Calculated properties

formula, symmetry, system, theory, remark, result
GaAs, F-43m, "diffusion of interstitial K, zinc-blende, q = +1", r²SCAN, -, migration barrier (in all three dimensions) 1.36 eV
RbSrMnCl5, C2/c, -, r2SCAN+U+rVV10, -, volume 32.2 Å³ per atom
Ru2RhPt (1 1 0), P4mm, 7.6 Å film, r2SCAN+rVV10, doubtful: it includes the strain energy of another functional's geometry, surface energy 3.12 J/m²
CeOCl, P4/nmm, -, r2SCAN+U, -, rms displacement along one axis at 298 K (Ce) 0.075 Å; rms displacement along one axis at 298 K (O) 0.084 Å; rms displacement along one axis at 298 K (Cl) 0.108 Å
TlTmSe2, R-3m, -, r2SCAN + spin-orbit coupling, -, "undoped conductivity over relaxation time (a, 900 K) 0.0031 ×10¹⁸ per Ω m s; undoped conductivity over relaxation time (c, 900 K) 0.0071 ×10¹⁸ per Ω m s"
Y2TeSe2, Immm, -, Boltzmann equation in r2SCAN, -, "share of the lattice thermal conductivity that is tunnelling between modes at 300 K by the Boltzmann equation in r2SCAN 1.89 %; ratio of the best direction's lattice thermal conductivity to the worst's at 300 K by the Boltzmann equation in r2SCAN 1.84; lattice thermal conductivity in its worst direction at 300 K by the Boltzmann equation in r2SCAN 3.38 W/(m K); mean width of the phonons, as a share of their frequency, at 300 K by the Boltzmann equation in r2SCAN 2.37 %; mean lattice thermal conductivity at 300 K by the Boltzmann equation in r2SCAN 5.15 W/(m K)"
Ca4SbBr5, Cmmm, "temperature: 300, bands: hse06, carriers: holes, doping: 19", "strained cells' levels (r2SCAN, without spin-orbit coupling)", -, holes' deformation potential 1.4 eV
ordered PtSe0.5S0.5, P42/mcm, -, TASK, -, calculated excess of the least direct gap over the band gap in TASK 0.12 eV
ErMg (111)/La2SiO5 (010) junction, -, -, r2SCAN+rVV10, -, shortest distance across 2.16 Å; interface dipole 0.77 eV
CdSc4Hf(AsO4)6, C2, -, r²SCAN, -, calculated band gap 3.63 eV
β-BiNbO4, -, -, r²SCAN, -, nearest neighbours (Nb–O) 1.84 Å; nearest neighbours (Bi–O) 2.18 Å
bilayer with SnSb2Te4 on top of Bi2Te2S, -, -, r2SCAN+rVV10, "unreliable, as it has next to no gap", binding energy 14.86 meV/Å²; spacing 3.587 Å
WMo2Se2S4, P3m1, -, r2SCAN+rVV10, -, mean Bader basin volume (W) 13.8 Å³; mean Bader basin volume (Mo) 12.6 Å³; mean Bader basin volume (Se) 24.2 Å³; mean Bader basin volume (S) 22.0 Å³
La6RhO12, R-3, -, r²SCAN, -, energy above hull 45 meV/atom; cohesive energy 6.39 eV/atom; density 6.18 g/cm³
Ca4BiTe2Br, I4/mmm, at 2 GPa, r²SCAN, -, calculated smallest direct gap 1.276 eV
YNi2F7, P21, -, r2SCAN+U, -, largest atomic moment 1.75 μB; magnetisation 0.00 T; lead of parallel spins over the best other order -17 meV per magnetic atom
Cu5Si, Amm2, -, r²SCAN, -, calculated band gap 0.00 eV
K3InAs2, Ibam, -, r2SCAN+rVV10 shifted to the HSE06 gap, -, refractive index at long wavelengths 2.61; electronic permittivity 6.83; refractive index at 589 nm 3.13; birefringence at long wavelengths 0.125; birefringence at 589 nm 0.161; onset of direct absorption at 1 per μm 1.44 eV
LaSnF7, P21/c, -, r2SCAN + spin-orbit coupling, -, valence spin splitting 0.00 meV; valence spin splitting coefficient α 0.00 eV Å; conduction spin splitting 0.00 meV; conduction spin splitting coefficient α 0.00 eV Å
KMgAuSe2, Cmme, -, r2SCAN+rVV10, -, calculated least direct gap with spin-orbit coupling 2.22 eV
"P31c Si3N4(10-10) on P63/mmc Co(10-11), which rearranged", -, -, r2SCAN+rVV10, this method missed its lab check, electronic permittivity of the film along the normal 4.07
TlAlSe2, I4/mcm, holes, HSE06 + spin-orbit coupling, -, Seebeck coefficient at 600 K (doping 1e+18 per cm³) 579 μV/K; Seebeck coefficient at 600 K (doping 1e+19 per cm³) 382 μV/K; Seebeck coefficient at 600 K (doping 1e+20 per cm³) 190 μV/K; Seebeck coefficient at 600 K (doping 1e+21 per cm³) 46 μV/K
MnAsSe, Pmn21, -, r²SCAN, -, field gradient Vzz (As) 27.3 ×10²¹ V/m²; field gradient's asymmetry (As) 0.01; quadrupole coupling size (As) 205 MHz; highest NQR line (As) 103 MHz; field gradient Vzz (Se) 27.0 ×10²¹ V/m²; field gradient's asymmetry (Se) 0.25
YCuAsO, P4/nmm, -, r²SCAN, -, elastic constant (C11) 161 GPa; elastic constant (C12) 65.7 GPa; elastic constant (C13) 74.1 GPa; elastic constant (C33) 86.4 GPa; elastic constant (C44) 31.6 GPa; elastic constant (C66) 60.6 GPa